ZnNbTi2 (space group I4/mmm, No. 139) | r2SCAN | shortest Nb–Zn bond length: 2.80 Å | nearest-neighbour spacing d(Ti–Ti): 2.80 Å
C10H8N2O7P2Sn3 (space group P-1, No. 2) | r2SCAN+rVV10 | shortest H–C bond length: 1.08 Å | shortest N–C bond length: 1.33 Å | nearest-neighbour spacing d(C–C): 1.39 Å | shortest P–O bond length: 1.52 Å | shortest Sn–O bond length: 2.09 Å
Tl2ZnFeF6 (space group Immm) | r2SCAN+U | shortest Zn–F bond length: 2.04 Å | shortest Fe–F bond length: 2.08 Å | shortest Tl–F bond length: 2.90 Å
C14H11BrClNO (space group P-1, No. 2) | r2SCAN+rVV10 | shortest C–Br bond length: 1.89 Å
LaSc3Al8 (space group P3m1) | r2SCAN | nearest-neighbour spacing d(Al–Al): 2.65 Å | shortest Sc–Al bond length: 3.13 Å | shortest La–Al bond length: 3.20 Å
Hf6Sb2As (space group P-62m, No. 189) | r2SCAN | shortest Hf–As bond length: 2.67 Å | shortest Hf–Sb bond length: 2.89 Å
Bi3RbS5 (space group Pnma, No. 62) | r2SCAN+rVV10 | shortest Bi–S bond length: 2.61 Å | shortest Rb–S bond length: 3.26 Å
CdKCl3 (space group Pnma, No. 62) | r2SCAN+rVV10 | shortest Cd–Cl bond length: 2.52 Å | shortest K–Cl bond length: 3.19 Å
Zr3Ag (space group Imm2) | r2SCAN | shortest Zr–Ag bond length: 2.91 Å
Al2InMg (space group P4mm, No. 99) | r2SCAN | nearest-neighbour spacing d(Al–Al): 2.83 Å | shortest Mg–Al bond length: 2.98 Å | nearest-neighbour spacing d(In–In): 3.04 Å
Re2MgBa3N6 (space group P-3m1, No. 164) | r2SCAN | shortest Re–N bond length: 1.78 Å | shortest Mg–N bond length: 2.28 Å | shortest Ba–N bond length: 2.81 Å
AgCuCaGe2 (space group I-4m2, No. 119) | r2SCAN | nearest-neighbour spacing d(Ge–Ge): 2.43 Å | shortest Ag–Ge bond length: 2.55 Å | shortest Cu–Ge bond length: 2.55 Å | shortest Ca–Ge bond length: 3.23 Å
Zn9Ir2Ca (space group I41/amd, No. 141) | r2SCAN | nearest-neighbour spacing d(Zn–Zn): 2.55 Å | shortest Ir–Zn bond length: 2.57 Å | shortest Ca–Zn bond length: 3.30 Å
Sr3YB3O9 (space group R-3, No. 148) | r2SCAN | shortest B–O bond length: 1.36 Å | shortest Y–O bond length: 2.22 Å | shortest Sr–O bond length: 2.47 Å
Y8C3N (space group R-3m) | r2SCAN+rVV10 | shortest Y–N bond length: 2.45 Å | shortest Y–C bond length: 2.46 Å
Mn3OF5 (space group P-1, No. 2) | r2SCAN+U | shortest Mn–O bond length: 1.92 Å | shortest Mn–F bond length: 2.00 Å